DFT results

- olivine-type NaTbGeO4: hybrid DFT (HSE06) (remark: 4f levels left out) computed energy band gap 5.46 eV
- rhombohedral WSi2N4 in R3m: r²SCAN+rVV10 mass per unit volume 6.83 g/cc, formation energy with respect to competing phases -75 meV atom⁻¹, cohesive energy of the solid 6.47 eV atom⁻¹
- Zr6In5Al in Immm: DFT (r2SCAN) λ at the reflectance dip 510 nm, reflectance at the dip minimum 44 %
- YMgFe in C2/m: DFT (r2SCAN) mean Bader atomic volume of yttrium 20.1 Å^3, mean Bader atomic volume of magnesium 17.8 Å^3, mean Bader atomic volume of iron 29.2 Å^3
- film of orthorhombic MoO3(100) on cubic C(100), coincidence cell 2: r²SCAN+rVV10 shortest distance across the interface 1.22 angstrom
- hexagonal DyNiZn in P-62m: PBEsol+DMFT at 600 K with a fixed double counting, paramagnetic (remark: 4f levels left out; 4f moments left out) DMFT-calculated electronic gap of the paramagnet 0.0 eV, mass enhancement m*/m from DFT+DMFT 1.08, DMFT Sommerfeld coefficient C_el/T per formula unit 5.7 mJ/(mol K²), highest DMFT-calculated instantaneous local moment along the quantization axis 0.98 μ_B, maximum persistent local magnetic moment along one axis in the paramagnetic state (DMFT) 0.05 μ_B
- orthorhombic Ti3Ir in Immm: DFT (r2SCAN) bulk modulus 169 GPa
- SnGeSeS in Pmn21: rev-vdW-DF2 cell volume per atom 24.0 Å^3/atom
- orthorhombic Pr3Cu4Sn4 in Immm: DFT (r2SCAN) mean Bader atomic volume of praseodymium 21.7 Å^3, mean Bader atomic volume of copper 16.9 Å^3, mean Bader atomic volume of tin 27.8 Å^3
- tetragonal MgZn2F6 in P42/mnm, (100) surface, top layer 3 F, then MgZn2: DFT (r2SCAN) surface energy per unit area 0.72 J/m^2
- SnO2(100) (rutile structure) with an Ag(111) overlayer: r²SCAN+rVV10 (remark: this method failed a lab check: a work of adhesion's change between two substrates) ideal work of separation 0.99 J/m^2, W_ad (capped at 2γ_metal) 0.99 J/m^2, contact angle θ 102 °
- amorphous 69.3SiO2·19.6Y2O3·11.1La2O3: r²SCAN+rVV10 (remark: a learned potential made the glass) average Z*(La) 3.97 e, average Z*(O) -1.96 e, average Z*(Si) 3.16 e, average Z*(Y) 3.69 e
- La3Ni3Al in Cmcm: DFT (r2SCAN) absorptive part of the interband relative permittivity at 3 eV 13, absorptive part of the interband relative permittivity at 5 eV 5.1
- monoclinic InAlF6 in C2/m: r²SCAN+rVV10 bulk modulus 61 GPa
- tetragonal AuSbO4 in I-4: MACE-MPA-0 (machine-learned potential) (remark: doubtful: it relaxed to a cell whose proportions differ from the given one's by over 8%) Voigt–Reuss–Hill shear modulus 15.17 GPa, VRH Young's modulus 38.48 GPa, stiffness matrix element C11 85.12 GPa, stiffness matrix element C12 -16.74 GPa, stiffness matrix element C13 18.29 GPa, stiffness matrix element C33 40.75 GPa
- monoclinic C3H5LiO4 in P21/c: r²SCAN+rVV10 mean Bader atomic volume of lithium 3.1 Å^3, mean Bader atomic volume of hydrogen 4.7 Å^3, mean Bader atomic volume of carbon 6.3 Å^3, mean Bader atomic volume of oxygen 16.9 Å^3
- cubic RhSbS in P213: r²SCAN+rVV10 net spin moment 0.00 μB/atom
- tetragonal NdMnAsO in P4/nmm: DFT (r2SCAN) bulk modulus 76 GPa
- MnP-type ZrTe, Te 3d5/2 photoelectron line: hybrid DFT (HSE06) binding energy relative to the Fermi level 570.45 eV
- cubic TiTc2Sb in Fm-3m: Ziman's formula (on r²SCAN's electron-phonon coupling, with PBEsol's spin-orbit correction) (1/ρ)(dρ/dT) of the phonon-limited resistivity at 300 K in r2SCAN with any SOC correction 0.376 % per K
- rhombohedral Sr4Se3S in R-3m, sulfur antisite on the selenium site, Wyckoff position 6c at (0, 0, 0.25), growth conditions giving the defect its lowest formation energy: r²SCAN+rVV10 with HSE06 band edges formation energy in the 0 charge state with the Fermi level at the valence band maximum 0.06 eV
- AgHg2InS4 in I-42m: PET-MAD-S 1.6 (machine-learned potential) lowest zone-center optical phonon frequency (negative if imaginary) 18.10 cm-1
- Ag2Ta4O11 in R-3c, C on O's site, site 36f at 0.03 0.28 0.53, in equilibrium with the phases into which the crystal would decompose: r²SCAN with HSE06 band edges (remark: further charges may be stable) formation energy in the +2 charge state with the Fermi level at the valence band maximum 4.69 eV, formation energy in the 0 charge state with the Fermi level at the valence band maximum 9.47 eV, formation energy in the -1 charge state with the Fermi level at the valence band maximum 11.42 eV, formation energy in the -2 charge state with the Fermi level at the valence band maximum 13.67 eV
- monoclinic Ba2ZnIn2 in C2/m: DFT (r2SCAN) 5p orbital population per Ba atom (occupied states) 6.0, centre of gravity of the occupied Ba 5p states with respect to the Fermi energy -14.00 eV, 3d orbital population per Zn atom (occupied states) 10, centre of gravity of the occupied Zn 3d states with respect to the Fermi energy -7.14 eV, 5s orbital population per In atom (occupied states) 1.5, centre of gravity of the occupied In 5s states with respect to the Fermi energy -5.14 eV
- Cr4RhIr7 in P-1: DFT (r2SCAN) zz component of the Rh electric-field-gradient tensor in its principal axis system 2.20 ×10²¹ V/m², η_Q(Rh) 0.35
- rhombohedral CaZrSb2 in R-3m: r²SCAN+rVV10 rigidity modulus 34.4 GPa, Young's modulus (Y) 86.9 GPa, Poisson's ratio (μ) 0.26, mass per unit volume 5.57 g/cc, B 60.9 GPa, A^U 1.7
- Li5BaYCdBiSb3 in P3m1, (11-20) surface: DFT (r2SCAN) surface energy per unit area 0.59 J/m^2
- Heusler MgNi2Sb, (110) surface: DFT (r2SCAN) molecular NH3 adsorption energy (DFT, r2SCAN) -1.01 eV
- tetragonal Sr3LaFe4Zn4As8 in P4mm, double counting: fixed, bands: r2scan, kelvin: 600: r²SCAN+DMFT at 600 K with a fixed double counting smaller of the magnetic-ion shares of the valence and conduction band edge states in DMFT, taken as 0 when no gap exists or a wide band sets it 0.00 %
- KPd5Sb3 in Cmcm, (001) surface: DFT (r2SCAN) surface energy per unit area 0.74 J/m^2
- rhombohedral LiYSe2 in R-3m: DFT (r2SCAN) bulk modulus 44 GPa
- rhombohedral Rb3Np3ZrS8 in R-3m: r²SCAN+rVV10 electron effective mass for density of states calculations 0.30 m_e, N_c at 300 K 4e+18 cm^-3, gap to the next-higher conduction band in the same spin channel 0.24 eV, energy separation to the opposite-spin conduction band minimum 0.35 eV, hole effective mass m_h* 1.1 m_e, effective hole mass for density of states calculations 1.6 m_e